{"compound": "Sc8Al", "space_group": "I4/mmm", "method": "r2SCAN", "intraband plasma frequency [eV]": 1.52, "r.m.s. Fermi speed [×10⁵ m/s]": 1.44, "resistivity–mean free path product (ρλ) [×10⁻¹⁶ Ω m²]": 32.7, "lowest plasma frequency ω_p [eV]": 1.52, "maximum plasma frequency [eV]": 1.53, "ρ × λ (best axis) [×10⁻¹⁶ Ω m²]": 31.7}
{"compound": "cubic K2LiAlF6", "space_group": "Fm-3m", "system": "electron transport", "method": "r²SCAN + spin-orbit coupling", "Seebeck coefficient at 600 K and a carrier concentration of 1e+18 cm⁻³ [uV/K]": -510, "Seebeck coefficient at 600 K and a carrier concentration of 1e+19 cm⁻³ [uV/K]": -313, "Seebeck coefficient at 600 K and a carrier concentration of 1e+20 cm⁻³ [uV/K]": -136}